Computed values

monoclinic NiPt₂ZrGe₄ (Pm, monoclinic) was studied in DFT (r2SCAN), where its unit-cell volume equals 135.9 Å³ and its number of formula units Z equals 1.
YCuF6 (R-3) was studied in DFT (r2SCAN), where its unit-cell volume (hexagonal axes) equals 329.8 Å³ and its number of atoms in the cell equals 24.
monoclinic Mg₂Be₄SeTe₅ (Cm, monoclinic) was studied in DFT (PBEsol), where its unit-cell volume (24 atoms) equals 589.1 Å³.
Within DFT (r2SCAN), hcp metallic silver is found to have a unit-cell volume (2 atoms) of 34.64 Å³.